We ran r2SCAN+U on tetragonal Ba<sub>24</sub>Mn<sub>7</sub>SiO<sub>40</sub> (space group I-4m2) and found that its net magnetic moment per f.u. is 3.00 μ_B.
When cubic MnCu<sub>4</sub>In intermetallic (space group F-43m) is calculated with r2SCAN meta-GGA, the net magnetic moment per f.u. is 4.19 μ_B.